{"formula": "Nb3 Ta2 W1", "sg": "#65", "xc": "r²SCAN", "states at Fermi level with spin-orbit coupling [per eV per atom]": 1.20, "cohesive energy with spin-orbit coupling [eV/atom]": 6.95}
{"formula": "Pd8Sn2As", "sg": "P4/mmm", "xc": "r²SCAN", "states at Fermi level with spin-orbit coupling [per eV per atom]": 0.41}
{"formula": "Ag5 Au3", "sg": "#119", "xc": "r²SCAN", "states at Fermi level with spin-orbit coupling [per eV per atom]": 0.25}
{"formula": "Mn1 Ni2 Pt3", "sg": "#65", "xc": "r²SCAN", "states at Fermi level with spin-orbit coupling [per eV per atom]": 0.73, "cohesive energy with spin-orbit coupling [eV/atom]": 4.95}
{"formula": "BaMgAu4In2", "sg": "R-3m", "xc": "r²SCAN", "states at Fermi level with spin-orbit coupling [per eV per atom]": 0.45}
{"formula": "Ca1 Pd1 Pt1 Y1", "sg": "#216", "xc": "r²SCAN", "states at Fermi level with spin-orbit coupling [per eV per atom]": 0.49}
{"formula": "Ba6 Br1 I3 Sb2", "sg": "#12", "xc": "r2SCAN+rVV10", "states at Fermi level with spin-orbit coupling [per eV per atom]": 0.40}
{"formula": "La2 Rh3 Sn4 Zn1", "sg": "#115", "xc": "r²SCAN", "states at Fermi level with spin-orbit coupling [per eV per atom]": 0.59}
{"formula": "Au1 La8 Sn2", "sg": "#12", "xc": "r²SCAN", "states at Fermi level with spin-orbit coupling [per eV per atom]": 1.01}
{"formula": "FrV5Te8", "sg": "C2/m", "xc": "r2SCAN+rVV10", "states at Fermi level with spin-orbit coupling [per eV per atom]": 0.34}
{"formula": "Pt1 Sc1 Si2", "sg": "#63", "xc": "r²SCAN", "states at Fermi level with spin-orbit coupling [per eV per atom]": 0.34, "cohesive energy with spin-orbit coupling [eV/atom]": 5.51}
{"formula": "Pt4 Sc1 Sn3 Sr2", "sg": "#115", "xc": "r²SCAN", "states at Fermi level with spin-orbit coupling [per eV per atom]": 0.51}
{"formula": "Pd4Cu5Sb", "sg": "P-1", "xc": "r²SCAN", "states at Fermi level with spin-orbit coupling [per eV per atom]": 0.29}
{"formula": "Ge2 La3 Ni1 Sn3", "sg": "#189", "xc": "r²SCAN", "states at Fermi level with spin-orbit coupling [per eV per atom]": 0.54}
{"formula": "Au1 Ga4 Pt1 Y2", "sg": "#38", "xc": "r²SCAN", "states at Fermi level with spin-orbit coupling [per eV per atom]": 0.23}
{"formula": "As1 Te3 Y4", "sg": "#139", "xc": "r2SCAN+rVV10", "states at Fermi level with spin-orbit coupling [per eV per atom]": 0.41}
{"formula": "Ga3 Ir4 La2 Mg1", "sg": "#115", "xc": "r²SCAN", "states at Fermi level with spin-orbit coupling [per eV per atom]": 0.45}
{"formula": "Fr2VI6", "sg": "R-3m", "xc": "r2SCAN+U+rVV10", "states at Fermi level with spin-orbit coupling [per eV per atom]": 0.90}
{"formula": "Ir2 Ru1 Y4", "sg": "#166", "xc": "r²SCAN", "states at Fermi level with spin-orbit coupling [per eV per atom]": 0.46, "cohesive energy with spin-orbit coupling [eV/atom]": 5.71}
{"formula": "Ta3RhPt2", "sg": "P4/mmm", "xc": "r²SCAN", "states at Fermi level with spin-orbit coupling [per eV per atom]": 0.64, "cohesive energy with spin-orbit coupling [eV/atom]": 6.97}
{"formula": "I1 Ni1 O6 Tl1", "sg": "#149", "xc": "r²SCAN", "states at Fermi level with spin-orbit coupling [per eV per atom]": 0.06}
{"formula": "Hf5 N4 Zr1", "sg": "#12", "xc": "r²SCAN", "states at Fermi level with spin-orbit coupling [per eV per atom]": 0.43, "cohesive energy with spin-orbit coupling [eV/atom]": 7.02}
{"formula": "As2 Bi3 Sc6 Te1", "sg": "#12", "xc": "r²SCAN", "states at Fermi level with spin-orbit coupling [per eV per atom]": 0.29}
{"formula": "C3 Sc2 Ta2", "sg": "#12", "xc": "r²SCAN", "states at Fermi level with spin-orbit coupling [per eV per atom]": 0.39, "cohesive energy with spin-orbit coupling [eV/atom]": 7.29}
{"formula": "Au4 Ge1", "sg": "#65", "xc": "r²SCAN", "states at Fermi level with spin-orbit coupling [per eV per atom]": 0.35}
{"formula": "Al2 Fe2 Ir1 Ru1 Ti2", "sg": "#115", "xc": "r²SCAN", "states at Fermi level with spin-orbit coupling [per eV per atom]": 0.35, "cohesive energy with spin-orbit coupling [eV/atom]": 5.43}
{"formula": "CaBe2Ge2-type HoIr2Si2", "xc": "r²SCAN", "states at Fermi level with spin-orbit coupling [per eV per atom]": 0.43}
{"formula": "Cu3 Pd3 Te8", "sg": "#166", "xc": "r2SCAN+rVV10", "states at Fermi level with spin-orbit coupling [per eV per atom]": 0.62}
{"formula": "Au9 In2 Sr3", "sg": "#71", "xc": "r²SCAN", "states at Fermi level with spin-orbit coupling [per eV per atom]": 0.35}
{"formula": "Ge3 Sc8 Si1 Te4", "sg": "#166", "xc": "r²SCAN", "states at Fermi level with spin-orbit coupling [per eV per atom]": 0.14}
{"formula": "Au2 Rb6 S1", "sg": "#58", "xc": "r²SCAN", "states at Fermi level with spin-orbit coupling [per eV per atom]": 0.28}
{"formula": "GdAu2", "sg": "I4/mmm", "xc": "r²SCAN", "states at Fermi level with spin-orbit coupling [per eV per atom]": 0.39}